Computed values

Calculations on Cu4Mg3LiSb4 (P-43m, cubic) with r2SCAN yield a conventional cell volume of 231.6 Å³, a number of atoms in the cell of 12 and a volume per atom of 19.30 Å³. With r2SCAN, we obtain for ZnPt9Pd2 (P4/mmm, tetragonal) a unit cell volume (Z = 1) of 180.2 Å³ and a volume per atom of 15.02 Å³.